r2SCAN run on K₃Ag₃As₂ (space group No. 166) finished: net moment = 0.00 μB/formula unit
r2SCAN run on CdFeCoF₆ (space group No. 15) (remark: another spin order may be lower) finished: magnetic moment = 7.00 μB/formula unit
r²SCAN+rVV10 run on potassium plumbite (space group No. 2) finished: total spin moment = 0.00 μB/formula unit
r²SCAN+D4 run on bismuth trichloride (space group No. 163) finished: net magnetic moment = 0.00 μB/formula unit